| crystal | space group | functional | remark | result |
|---|---|---|---|---|
| ordered Mg0.5Cd0.25Hg0.25S0.5Se0.5 | Pmm2 | hybrid DFT (HSE06) | - | volume of the conventional unit cell (8 atoms) 207.1 Å³; volume per atom 25.88 Å³ |
| RuZn2Ge | P63/mmc | SevenNet-l3i5 (machine-learned potential) | doubtful: it relaxed to a cell whose proportions differ from the given one's by over 8% | volume of the conventional unit cell (Z = 2) 120.1 Å³; volume per atom 15.01 Å³ |
| Na2AcCmPo4 | I-4m2 | DFT (r2SCAN) | - | volume of the conventional unit cell 599.8 Å³; number of atoms in the cell 16 |
| rock-salt LuTe | Fm-3m | PBE+D3(BJ) | - | volume of the conventional unit cell (8 atoms) 212.0 Å³ |
| L21 TiRu2Al | - | DFT-PBE | - | volume of the conventional unit cell (16 atoms) 226.1 Å³ |
| Y4ThN4 | I4/m | DFT (r2SCAN) | - | volume of the conventional unit cell 307.8 Å³; number of atoms in the cell 18; volume per atom 17.10 Å³ |
| ZnInMoO4 | Imma | r²SCAN+U | - | volume of the conventional unit cell 346.4 Å³; number of formula units Z 4 |
| Ti2RuCoSi2 | Pmn21 | DFT-PBEsol | - | volume of the conventional unit cell (12 atoms) 161.6 Å³ |